* orthorhombic Bi1 Li1 Np1 S4 (space group #74): r2SCAN+rVV10 shortest Li–S bond length 2.54 Å, shortest Np–S bond length 2.67 Å, shortest Bi–S bond length 2.81 Å